DFT results

[HSE06] Hf8Ni4As3P [Cm]: unit cell volume (32 atoms) = 538.8 Å³
[Stillinger-Weber (force field)] Cd3SeTe2 [P3m1]: unit cell volume = 190.8 Å³, number of formula units Z = 1
[r2SCAN] MnCu3 [Pm-3m]: unit cell volume (4 atoms) = 49.56 Å³
[r2SCAN] KCu2VS4 [Ama2]: unit cell volume = 708.5 Å³, number of atoms in the cell = 32
[PBE+D3(BJ)] ZnSiN2 [R3m]: unit cell volume (hexagonal axes) = 126.2 Å³, number of formula units Z = 3
[AM05] ε-Fe2N-type W2C: unit cell volume (9 atoms) = 110.1 Å³, volume per atom = 12.24 Å³
[r2SCAN] Mg2La [I41/amd]: unit cell volume = 339.8 Å³, number of atoms in the cell = 12, volume per atom = 28.32 Å³
[MACE-MPA-0 (machine-learned potential)] K3RbPd6Te8 [C2]: unit cell volume (36 atoms) = 1115 Å³, volume per atom = 30.98 Å³
[r²SCAN+SOC] W2Mo2Si7Ge [I4mm]: unit cell volume = 326.1 Å³, number of formula units Z = 2
[SevenNet-0 (machine-learned potential)] Be3ZnO3S [Pm]: unit cell volume = 81.12 Å³, number of atoms in the cell = 8
[r2SCAN] K2MgCl4 [I4/mmm]: unit cell volume (Z = 2) = 381.4 Å³
[PBEsol] Mg2SnSiO6 [C2/m]: unit cell volume (20 atoms) = 190.7 Å³, volume per atom = 9.536 Å³
[SevenNet-l3i5+D3(BJ) (machine-learned potential)] GaAl3O6 [R3]: unit cell volume (hexagonal axes) = 267.0 Å³, number of formula units Z = 3
[PET-OMat-S (machine-learned potential)] Cs2Rb2AuBr3 [Cmmm]: unit cell volume (Z = 2) = 759.1 Å³
[PBE+U] Co2SnO5 [C2/c]: unit cell volume (Z = 4) = 359.7 Å³
[r²SCAN+rVV10] Cu2Ga2S5 [P63/mmc]: unit cell volume (Z = 2) = 332.2 Å³
[r2SCAN] AgTe [Pnma]: unit cell volume = 857.6 Å³, number of atoms in the cell = 32
[r²SCAN+rVV10] ZnAl2TaS6 [P1]: unit cell volume = 1470 Å³, number of formula units Z = 8
[HISS] Tl2GeS [I-42d]: unit cell volume (16 atoms) = 468.6 Å³, volume per atom = 29.29 Å³
[rSCAN] Al4Sb3As [P-43m]: unit cell volume = 222.1 Å³, number of formula units Z = 1
[PBE] β′-AuZn: unit cell volume = 32.43 Å³, number of formula units Z = 1
[PET-OMat-S (machine-learned potential)] Ta3Pt5 [Cmmm]: unit cell volume = 259.9 Å³, number of atoms in the cell = 16
[PET-OMat-S+D3(BJ) (machine-learned potential)] InGa4PAs4 [R3m]: unit cell volume (hexagonal axes) = 703.9 Å³, number of formula units Z = 3, volume per atom = 23.46 Å³
[r2SCAN] Ru3Rh [P-6m2]: unit cell volume (4 atoms) = 54.20 Å³